DFT results

formula; space group; case; theory; result
BaPdGa2Ge; I4mm; -; r²SCAN; "unscreened plasma frequency 5.16 eV; root mean square (RMS) electron velocity on the Fermi surface 7.37 ×10⁵ m/s; ρ0λ product 14.1 ×10⁻¹⁶ Ω m²; minimum plasma frequency 4.19 eV; ωp,max 5.59 eV; figure of merit ρλ along the optimal transport axis 12.0 ×10⁻¹⁶ Ω m²"
monoclinic La3Co2Si4; C2/m; -; r²SCAN; compression modulus 83 GPa
monoclinic strontium monoaluminate (SrAl2O4); C2; -; r²SCAN; "B/G 1.82; longitudinal elastic wave velocity (vl) 6.45 km/s; shear wave velocity 3.63 km/s; mean sound speed 4.04 km/s; characteristic Debye temperature Θ 502 K; minimum lattice thermal conductivity 1.3 W/mK"
antifluorite sodium monosulfide; -; -; OFR2; calculated band-gap energy 2.70 eV
triclinic C18H8BrCl2F3N4; P-1; -; r²SCAN+rVV10; "distance to the convex hull 333 meV per atom; energy of cohesion 5.21 eV atom⁻¹; mass density 1.88 g/cm³"
hexagonal ScNiIn; P-62m; -; r²SCAN with the coupling to phonons; Sommerfeld constant γ from r2SCAN 10.85 mJ/(mol K²)
tetragonal ordered BaS0.25Se0.75; P4/mmm; on the lattice of Sr4SSe3; PET-OMat-S (machine-learned potential); min. optical phonon freq. at Γ (imag. as negative) 31.10 1/cm
hcp gold; P6_3/mmc; -0.5% uniaxial strain along [11-20]; HSE06; "density of states within about 0.2 eV of the Fermi energy 0.263 states/eV per atom; avg. Fermi velocity vF 14.27 10⁵ m/s"